DFT results

Sr6Si2ON (Fm-3m) by r2SCAN+rVV10 => formation energy per atom -1.1 eV atom⁻¹